Simulation summary

With DFT-r2SCAN, we obtain for Ba₈ZrTi₇O₂₄ (I4mm) a shortest Ti–O distance of 1.81 Å, a shortest Zr–O distance of 2.03 Å and a shortest Ba–O distance of 2.78 Å.

With DFT-HSE06, we obtain for Bi₂SeS₂ (R3̄m) a calculated electronic band gap of 1.41 eV.

Calculations on ZrPt₇Ge₂ (I4/mmm) with DFT-r2SCAN yield an enthalpy of formation of -0.73 eV atom⁻¹.

With DFT-r2SCAN, we obtain for Zr₄MnIr₃ (I4/mmm) a density of states at the Fermi energy including spin-orbit interaction of 0.85 per eV per atom and a binding energy per atom relative to free atoms (SOC included) of 6.27 eV atom⁻¹.